r2SCAN meta-GGA predicts that Ba4Pt3Ga in Pmm2, no. 25 has an energy above hull (E_hull) of 78 meV per atom, a cohesive energy per atom of 4.27 eV per atom, a D(E_F) of 0.49 per eV per atom, an unrenormalized Sommerfeld coefficient γ_0 of 9.28 mJ/(mol K²), a D_calc of 7.98 g cm⁻³ and a formation enthalpy with spin-orbit coupling of -0.719 eV per atom.
r2SCAN meta-GGA predicts that Ti2FePt2CuAl2 in P-4m2, no. 115 has an energy above hull (E_hull) of 0.0 meV per atom, a cohesive energy per atom of 5.33 eV per atom, a D(E_F) of 0.48 per eV per atom, an unrenormalized Sommerfeld coefficient γ_0 of 8.96 mJ/(mol K²), a D_calc of 9.67 g cm⁻³ and a formation enthalpy with spin-orbit coupling of -0.764 eV per atom.
r2SCAN meta-GGA gives Ba2NiCu3Si2 in P3m1, no. 156 an energy above hull (E_hull) of 17 meV per atom, a cohesive energy per atom of 4.05 eV per atom, a D(E_F) of 0.39 per eV per atom, an unrenormalized Sommerfeld coefficient γ_0 of 7.36 mJ/(mol K²) and a D_calc of 5.78 g cm⁻³.
r2SCAN meta-GGA gives YScRu4 in F-43m, no. 216 an energy above hull (E_hull) of 48 meV per atom, a cohesive energy per atom of 5.87 eV per atom, a D(E_F) of 0.84 per eV per atom, an unrenormalized Sommerfeld coefficient γ_0 of 11.88 mJ/(mol K²) and a D_calc of 8.80 g cm⁻³.
r²SCAN+rVV10 gives Y3Sb2S in Immm an energy above hull (E_hull) of 41 meV per atom, a cohesive energy per atom of 5.28 eV per atom, a D(E_F) of 0.29 per eV per atom, an unrenormalized Sommerfeld coefficient γ_0 of 4.08 mJ/(mol K²), a D_calc of 5.62 g cm⁻³ and a formation enthalpy with spin-orbit coupling of -1.666 eV per atom.
r²SCAN+rVV10 gives LaY2Sb2 in P4/mbm, no. 127 an energy above hull (E_hull) of 77 meV per atom, a cohesive energy per atom of 4.84 eV per atom, a D(E_F) of 0.38 per eV per atom, an unrenormalized Sommerfeld coefficient γ_0 of 4.55 mJ/(mol K²), a D_calc of 6.35 g cm⁻³ and a formation enthalpy with spin-orbit coupling of -1.135 eV per atom.
r2SCAN meta-GGA gives YSc2S2 in R-3m, no. 166 an energy above hull (E_hull) of 38 meV per atom, a cohesive energy per atom of 5.33 eV per atom, a D(E_F) of 0.78 per eV per atom, an unrenormalized Sommerfeld coefficient γ_0 of 9.25 mJ/(mol K²) and a D_calc of 3.82 g cm⁻³.
r2SCAN meta-GGA predicts that PdGa6Ge2 in P-62m, no. 189 has an energy above hull (E_hull) of 147 meV per atom, a cohesive energy per atom of 3.22 eV per atom, a D(E_F) of 0.37 per eV per atom, an unrenormalized Sommerfeld coefficient γ_0 of 7.92 mJ/(mol K²) and a D_calc of 6.98 g cm⁻³.
r2SCAN meta-GGA predicts that SrMgAg2In2 in P-3m1, no. 164 has an energy above hull (E_hull) of 64 meV per atom, a cohesive energy per atom of 2.67 eV per atom, a D(E_F) of 0.40 per eV per atom, an unrenormalized Sommerfeld coefficient γ_0 of 5.64 mJ/(mol K²) and a D_calc of 6.18 g cm⁻³.
r2SCAN meta-GGA predicts that half-Heusler ScPtBi has an energy above hull (E_hull) of 0.0 meV per atom, a cohesive energy per atom of 5.05 eV per atom, a D(E_F) of 0.008 per eV per atom, an unrenormalized Sommerfeld coefficient γ_0 of 0.054 mJ/(mol K²), a D_calc of 10.92 g cm⁻³ and a formation enthalpy with spin-orbit coupling of -0.994 eV per atom.
r2SCAN meta-GGA gives Ti3Ta2Ge3 in P6_3/mcm, no. 193 an energy above hull (E_hull) of 33 meV per atom, a cohesive energy per atom of 5.78 eV per atom, a D(E_F) of 0.65 per eV per atom, an unrenormalized Sommerfeld coefficient γ_0 of 12.32 mJ/(mol K²), a D_calc of 9.01 g cm⁻³ and a formation enthalpy with spin-orbit coupling of -0.585 eV per atom.
r2SCAN meta-GGA predicts that HfPd9Bi2 in P4/mmm, no. 123 has an energy above hull (E_hull) of 20 meV per atom, a cohesive energy per atom of 4.42 eV per atom, a D(E_F) of 0.63 per eV per atom, an unrenormalized Sommerfeld coefficient γ_0 of 17.9 mJ/(mol K²), a D_calc of 12.81 g cm⁻³ and a formation enthalpy with spin-orbit coupling of -0.405 eV per atom.
r²SCAN+rVV10 gives Ac2IrBr in R-3m, no. 166 an energy above hull (E_hull) of 0.0 meV per atom, a cohesive energy per atom of 5.53 eV per atom, a D(E_F) of 0.26 per eV per atom, an unrenormalized Sommerfeld coefficient γ_0 of 2.40 mJ/(mol K²), a D_calc of 9.17 g cm⁻³ and a formation enthalpy with spin-orbit coupling of -1.306 eV per atom.
r²SCAN+rVV10 predicts that RbAmSe2 in R-3m, no. 166 has an energy above hull (E_hull) of 0.0 meV per atom, a cohesive energy per atom of 3.98 eV per atom, a D(E_F) of 0.64 per eV per atom, an unrenormalized Sommerfeld coefficient γ_0 of 6.04 mJ/(mol K²), a D_calc of 6.38 g cm⁻³ and a formation enthalpy with spin-orbit coupling of -1.794 eV per atom.
r2SCAN meta-GGA predicts that Ti2NbPd in P4/mmm, no. 123 has an energy above hull (E_hull) of 16 meV per atom, a cohesive energy per atom of 5.30 eV per atom, a D(E_F) of 0.78 per eV per atom, an unrenormalized Sommerfeld coefficient γ_0 of 7.32 mJ/(mol K²) and a D_calc of 7.47 g cm⁻³.
r2SCAN meta-GGA gives Ca5Al2 in Ibam an energy above hull (E_hull) of 24 meV per atom, a cohesive energy per atom of 2.68 eV per atom, a D(E_F) of 0.34 per eV per atom, an unrenormalized Sommerfeld coefficient γ_0 of 5.60 mJ/(mol K²) and a D_calc of 1.89 g cm⁻³.
r2SCAN meta-GGA gives Ba5LaIn6 in Immm, no. 71 an energy above hull (E_hull) of 43 meV per atom, a cohesive energy per atom of 2.93 eV per atom, a D(E_F) of 0.62 per eV per atom, an unrenormalized Sommerfeld coefficient γ_0 of 17.5 mJ/(mol K²) and a D_calc of 5.63 g cm⁻³.
r2SCAN meta-GGA gives Mg4PtSn in C2/c, no. 15 an energy above hull (E_hull) of 67 meV per atom, a cohesive energy per atom of 3.06 eV per atom, a D(E_F) of 0.33 per eV per atom, an unrenormalized Sommerfeld coefficient γ_0 of 4.62 mJ/(mol K²), a D_calc of 5.20 g cm⁻³ and a formation enthalpy with spin-orbit coupling of -0.424 eV per atom.
r2SCAN meta-GGA gives Mg6Au5As in Immm an energy above hull (E_hull) of 80 meV per atom, a cohesive energy per atom of 3.07 eV per atom, a D(E_F) of 0.32 per eV per atom, an unrenormalized Sommerfeld coefficient γ_0 of 9.0 mJ/(mol K²), a D_calc of 9.39 g cm⁻³ and a formation enthalpy with spin-orbit coupling of -0.558 eV per atom.
r²SCAN+rVV10 gives CH5S in Cc, no. 9 an energy above hull (E_hull) of 53 meV per atom, a cohesive energy per atom of 3.38 eV per atom, a D(E_F) of 0.03 per eV per atom, an unrenormalized Sommerfeld coefficient γ_0 of 0.56 mJ/(mol K²) and a D_calc of 1.05 g cm⁻³.
r²SCAN+U predicts that FeRhO4 in P2_1/c, no. 14 has an energy above hull (E_hull) of 80 meV per atom, a D(E_F) of 0.28 per eV per atom, an unrenormalized Sommerfeld coefficient γ_0 of 4.02 mJ/(mol K²) and a D_calc of 6.00 g cm⁻³.
r2SCAN meta-GGA gives YSiB in P-6m2, no. 187 an energy above hull (E_hull) of 27 meV per atom, a cohesive energy per atom of 5.71 eV per atom, a D(E_F) of 0.16 per eV per atom, an unrenormalized Sommerfeld coefficient γ_0 of 1.14 mJ/(mol K²) and a D_calc of 4.69 g cm⁻³.
r2SCAN meta-GGA gives Y2Ni4Ga3Sn in P-4m2, no. 115 an energy above hull (E_hull) of 39 meV per atom, a cohesive energy per atom of 4.43 eV per atom, a D(E_F) of 0.60 per eV per atom, an unrenormalized Sommerfeld coefficient γ_0 of 14.0 mJ/(mol K²), a D_calc of 7.35 g cm⁻³ and a formation enthalpy with spin-orbit coupling of -0.566 eV per atom.
r2SCAN meta-GGA gives Ba3Pd3In in Cmcm an energy above hull (E_hull) of 36 meV per atom, a cohesive energy per atom of 3.57 eV per atom, a D(E_F) of 0.72 per eV per atom, an unrenormalized Sommerfeld coefficient γ_0 of 11.83 mJ/(mol K²) and a D_calc of 6.84 g cm⁻³.